Computed values

Cu vacancy in Y3CuSiS7 (P63) was studied in DD-RSH-CAM (remark: further charges may be stable), where its transition level (+1/−1) above E_v equals 0.59 eV and its transition level (+1/−1) below E_c equals 2.53 eV.

Al on Si's site in beta-Y2Si2O7 (C2/m) was studied in HSE (remark: further charges may be stable), where its acceptor level (0/−1) above E_v equals 1.12 eV and its acceptor level (0/−1) below E_c equals 5.48 eV.

Within r2SCAN with HSE06 band edges, an interstitial hydrogen atom (H_i) in monoclinic perovskite BiScO3 is found to have a transition level (+1/−1) above E_v of 3.12 eV and a transition level (+1/−1) below E_c of 0.77 eV.

Oxygen incorporated on the arsenic sublattice (OAs) in Cd2Sn2AsP3 (C2, No. 5) was studied in r2SCAN+rVV10 with HSE06 band edges (remark: further charges may be stable), where its transition level (+1/−1) above E_v equals 0.76 eV and its transition level (+1/−1) below E_c equals 0.21 eV.

An indium self-interstitial (In_i) in In2AlAs3 (I-4m2, No. 119) was studied in r2SCAN+rVV10 with HSE06 band edges, where its donor level (+1/0) above E_v equals 1.11 eV and its donor level (+1/0) below E_c equals 0.01 eV.

Within HSE, an interstitial hydrogen atom (H_i) in Sb2F7 (P2_1/m, No. 11) is found to have a transition level (+1/−1) above E_v of 3.15 eV and a transition level (+1/−1) below E_c of 2.20 eV.

Within r2SCAN+rVV10 with HSE06 band edges, Se vacancy in Cd2ZnSe3 (Imm2) (site 2b at 0 0.5 0.72) is found to have a transition level (+2/0) above E_v of 1.04 eV and a transition level (+2/0) below E_c of 0.67 eV.

Sulfur incorporated on the nitrogen sublattice (SN) in SrSiN2 (P2_1/c, No. 14) (4e site (0.29, 0.09, 0.92)) was studied in r2SCAN with HSE06 band edges (remark: further charges may be stable), where its donor level (+1/0) above E_v equals 3.12 eV, its donor level (+1/0) below E_c equals 0.95 eV, its transition level (0/−3) above E_v equals 3.95 eV and its transition level (0/−3) below E_c equals 0.12 eV.

Within HSE, interstitial Li in amorphous HfAl2O5 (mean over sites) (remark: this method failed its lab check; a learned potential made the glass; the carrier often lies away from the defect) is found to have a donor level (+1/0) above E_v of 4.98 eV and a donor level (+1/0) below E_c of 0.75 eV.

Within HSE, interstitial O in DyMoO4Cl (C2/m) (remark: 4f levels left out) is found to have a double donor level (+2/+1) above E_v of 0.76 eV, a double donor level (+2/+1) below E_c of 3.04 eV, a donor level (+1/0) above E_v of 0.97 eV, a donor level (+1/0) below E_c of 2.83 eV, a transition level (0/−2) above E_v of 2.03 eV and a transition level (0/−2) below E_c of 1.77 eV.

A hafnium self-interstitial (Hf_i) in hafnon (HfSiO4) was studied in DD-RSH-CAM, where its transition level (+4/+3) above E_v equals 4.34 eV, its transition level (+4/+3) below E_c equals 4.58 eV, its triple donor level (+3/+2) above E_v equals 5.53 eV, its triple donor level (+3/+2) below E_c equals 3.39 eV, its double donor level (+2/+1) above E_v equals 6.25 eV and its double donor level (+2/+1) below E_c equals 2.66 eV.

Iron incorporated on the titanium sublattice (FeTi) in tetragonal SrTiO3 (I4/mcm, No. 140) was studied in HSE (remark: sensitive to the host's soft mode; the perfect host can distort, which the reference lacks), where its transition level (+1/−1) above E_v equals 0.85 eV, its transition level (+1/−1) below E_c equals 2.54 eV, its double acceptor level (−1/−2) above E_v equals 3.15 eV and its double acceptor level (−1/−2) below E_c equals 0.23 eV.

Within DD-RSH-CAM, a copper-on-tin antisite (CuSn) in Cu2BeSnSe4 (I-4, No. 82) (remark: further charges may be stable) is found to have an acceptor level (0/−1) above E_v of 0.60 eV, an acceptor level (0/−1) below E_c of 0.93 eV, a double acceptor level (−1/−2) above E_v of 0.72 eV and a double acceptor level (−1/−2) below E_c of 0.81 eV.

A copper-on-indium antisite (CuIn) in Cu2InAlSe4 (I-4, No. 82) was studied in r2SCAN with HSE06 band edges (remark: further charges may be stable), where its double acceptor level (−1/−2) above E_v equals 1.33 eV and its double acceptor level (−1/−2) below E_c equals 0.14 eV.

Tin incorporated on the indium sublattice (SnIn) in Bi3In5S12 (C2/m, No. 12) (Wyck. 4i, x/a = 0.4, y/b = 0, z/c = 0.01) was studied in HSE, where its transition level (+1/−1) above E_v equals 1.59 eV and its transition level (+1/−1) below E_c equals 0.50 eV.

Within HSE, a molybdenum self-interstitial (Mo_i) in Pr2MoB2O9 (P-1, No. 2) (remark: 4f levels left out) is found to have a transition level (+6/+5) above E_v of 0.67 eV, a transition level (+6/+5) below E_c of 4.06 eV, a triple donor level (+3/+2) above E_v of 2.30 eV, a triple donor level (+3/+2) below E_c of 2.43 eV, a double donor level (+2/+1) above E_v of 2.69 eV and a double donor level (+2/+1) below E_c of 2.04 eV.

Within r2SCAN+rVV10 with HSE06 band edges, nitrogen incorporated on the tellurium sublattice (NTe) in chalcopyrite AgGaTe2 is found to have an acceptor level (0/−1) above E_v of 0.03 eV.

Within r²SCAN, an interstitial oxygen atom neighboring magnesium incorporated on the silicon sublattice (O_i–Mg_Si) in β-Si3N4 (P6_3/m, No. 176) (remark: the host may rearrange around Mg_Si–O_i(-4); Mg_Si–O_i(-4) may not be converged; Mg_Si–O_i can rearrange into a lower defect) is found to have a transition level (−2/−4) above E_v of 2.76 eV.

A magnesium-on-potassium antisite (MgK) in K2MgH4 (I4/mmm, No. 139) was studied in HSE, where its donor level (+1/0) above E_v equals 3.35 eV, its donor level (+1/0) below E_c equals 1.16 eV, its acceptor level (0/−1) above E_v equals 3.47 eV and its acceptor level (0/−1) below E_c equals 1.04 eV.

Within r²SCAN, an oxygen self-interstitial (O_i) in amorphous Al2MgO4 (site-averaged) (remark: the same calculation in HSE06 failed its lab check; a learned potential made the glass) is found to have an acceptor level (0/−1) above E_v of 0.67 eV, a double acceptor level (−1/−2) above E_v of 1.09 eV and a transition level (0/−2) above E_v of 0.88 eV.

A gallium-on-zinc antisite (GaZn) in defect chalcopyrite ZnGa2S4 (I-4, No. 82) was studied in DD-RSH-CAM, where its transition level (+1/−1) above E_v equals 3.66 eV and its transition level (+1/−1) below E_c equals 0.49 eV.

Within DD-RSH-CAM, titanium incorporated on the aluminum sublattice (TiAl) in YAG (Y3Al5O12) (Ia-3d, No. 230) (Wyckoff position 16a (0, 0, 0)) is found to have a donor level (+1/0) above E_v of 4.87 eV, a donor level (+1/0) below E_c of 3.28 eV and an acceptor level (0/−1) above E_v of 7.07 eV.

Nb on Si's site in Mg2Si2As3P (C2) was studied in r2SCAN with HSE06 band edges, where its donor level (+1/0) above E_v equals 0.78 eV, its donor level (+1/0) below E_c equals 1.06 eV, its acceptor level (0/−1) above E_v equals 1.66 eV and its acceptor level (0/−1) below E_c equals 0.17 eV.

A zinc monovacancy (VZn) in Cu2ZnIn2S5 (Cm, No. 8) was studied in r2SCAN with HSE06 band edges (remark: further charges may be stable), where its double acceptor level (−1/−2) above E_v equals 0.91 eV and its double acceptor level (−1/−2) below E_c equals 0.25 eV.